Calculated properties

Crystal; Space group; System; Method; Remark; Result
Cd₃MgO₄; #65; -; r²SCAN; -; "electron DOS mass mde 0.19 mₑ; CB effective density of states at 300 K 2.2e+18 per cm³; energy separation between the two lowest conduction bands 4.22 eV; effective mass of a hole (m*h) 0.86 mₑ; density of states effective mass of holes 2.4 mₑ; valence-band effective DOS at 300 K 9.4e+19 per cm³"
AlAu₂InSr; #129; -; r²SCAN; -; "ε1 at 633 nm -17; Im(ε) at 633 nm 18"
N₂SnY₃; #194; -; r²SCAN with the coupling to phonons; -; γ (r2SCAN) 3.51 mJ/(mol K²)
4H-SiC; P63mc; Mg on Si's site next to a vacancy of Si; HSE; "Mg_Si–v_Si(0) can rearrange into a lower defect; Mg_Si–v_Si can rearrange into a lower defect; another spin is within 0.1 eV"; total spin moment for q = 0 0 μ_B